Computed values

compound	space group	case	functional	remark	result
Co3Pt	Pmmm	-	r²SCAN	-	energy above hull 62 meV/atom; cohesive energy 5.02 eV/atom; states at Fermi level 0.73 per eV per atom; unenhanced Sommerfeld coefficient 6.84 mJ/(mol K²); density 12.73 g/cm³; formation energy with spin-orbit coupling -0.050 eV/atom
ScRh2Cu	P4/mmm	-	r²SCAN	-	energy above hull 37 meV/atom; cohesive energy 5.26 eV/atom; states at Fermi level 1.00 per eV per atom; unenhanced Sommerfeld coefficient 9.44 mJ/(mol K²); density 9.08 g/cm³
Hf2Pd3Cu2	C2/m	-	r²SCAN	-	energy above hull 54 meV/atom; cohesive energy 5.25 eV/atom; states at Fermi level 0.36 per eV per atom; unenhanced Sommerfeld coefficient 5.88 mJ/(mol K²); density 12.31 g/cm³; formation energy with spin-orbit coupling -0.563 eV/atom
Zr5Cu4Al	P4/mmm	-	r²SCAN	-	energy above hull 63 meV/atom; cohesive energy 4.95 eV/atom; states at Fermi level 0.60 per eV per atom; unenhanced Sommerfeld coefficient 14.2 mJ/(mol K²); density 6.91 g/cm³
Ba5Sm8Mn4O21	I4/m	-	r2SCAN+U	-	isochoric heat capacity (50 K) 186 J/(mol K); isochoric heat capacity (100 K) 426 J/(mol K); isochoric heat capacity (200 K) 699 J/(mol K); isochoric heat capacity (298 K) 813 J/(mol K); isochoric heat capacity (600 K) 908 J/(mol K); isochoric heat capacity (1000 K) 935 J/(mol K)
RbNaTiO3	C2/c	-	r²SCAN	-	vibrational entropy (50 K) 14.4 J/(mol K); vibrational entropy (100 K) 43.8 J/(mol K); vibrational entropy (200 K) 99.0 J/(mol K); vibrational entropy (298 K) 143.4 J/(mol K); vibrational entropy (600 K) 235.8 J/(mol K); vibrational entropy (1000 K) 309.0 J/(mol K)
BaFe2Sb2	I4/mmm	-	PBEsol+DMFT	not the ground state	electronic heat capacity coefficient γ 27.005 mJ/(mol K²)
Ta4CoW5	P4/mmm	in the Ta4NbW5 lattice	PBEsol+DMFT	-	electronic heat capacity coefficient γ 45.52 mJ/(mol K²)
HfVW	P4/nmm	-	PBEsol+DMFT	-	electronic heat capacity coefficient γ 9.321 mJ/(mol K²)
Mg3Rh2Cu	Cmmm	-	r²SCAN	-	energy above hull 0.0 meV/atom; cohesive energy 3.72 eV/atom; states at Fermi level 0.19 per eV per atom; unenhanced Sommerfeld coefficient 2.70 mJ/(mol K²); density 6.41 g/cm³
SrLaMgIn	P4mm	-	r²SCAN	-	energy above hull 75 meV/atom; cohesive energy 2.80 eV/atom; states at Fermi level 0.66 per eV per atom; unenhanced Sommerfeld coefficient 6.20 mJ/(mol K²); density 4.57 g/cm³
ScAu6Si2	P4/mmm	-	r²SCAN	-	energy above hull 76 meV/atom; cohesive energy 4.02 eV/atom; states at Fermi level 0.31 per eV per atom; unenhanced Sommerfeld coefficient 6.48 mJ/(mol K²); density 13.5 g/cm³; formation energy with spin-orbit coupling -0.266 eV/atom